Calculations on Ni₂In₂O₇ in Fd-3m (temperature: 900, bands: hse06, carriers: electrons, doping: 19) with AMSET without the carriers' screening of phonons (r²SCAN's bands fitted to HSE06's, with spin-orbit coupling) yield an AMSET-predicted Seebeck coefficient α at 900 K for 10¹⁹ cm⁻³ electron doping of -689 uV/K, a peak n-type thermoelectric power factor S²σ at 900 K from AMSET of 14.2 μW/(cm K²), a maximum n-type power factor along the best axis at 900 K (AMSET) of 14.2 μW/(cm K²), a thermoelectric power factor (PF) anisotropy ratio, best/worst axis, with electron doping optimised for the best axis (AMSET, T = 900 K) of 1.0 and a ZT at optimal n-type doping (T = 900 K, assumed κL) of 0.99.
With AMSET without the carriers' screening of phonons (r²SCAN's bands fitted to HSE06's, with spin-orbit coupling), we obtain for AgCuSc₂Te₄ in P3m1 (temperature: 900, bands: hse06, carriers: electrons, doping: 19) an AMSET-predicted Seebeck coefficient α at 900 K for 10¹⁹ cm⁻³ electron doping of -451 uV/K, a peak n-type thermoelectric power factor S²σ at 900 K from AMSET of 35.1 μW/(cm K²), a maximum n-type power factor along the best axis at 900 K (AMSET) of 52.4 μW/(cm K²), a thermoelectric power factor (PF) anisotropy ratio, best/worst axis, with electron doping optimised for the best axis (AMSET, T = 900 K) of 78.3 and a ZT at optimal n-type doping (T = 900 K, assumed κL) of 1.55.